Calculated properties

Compound, Space group, Theory, Unit cell volume (hexagonal axes) [Å³], Number of formula units Z
MnFe3, R-3m, PET-OMat-S (machine-learned potential), 134.2, 3